Computed values

Q: What does DFT (PBEsol) give for WRhNiAg (P4mm, no. 99)?
A: The formation energy from the elements is 0.27 eV atom⁻¹.

Task: estimate the DFT (PBEsol) result for In2AlSb3 (Cm, no. 8).
Answer: formation energy from the elements -0.08 eV atom⁻¹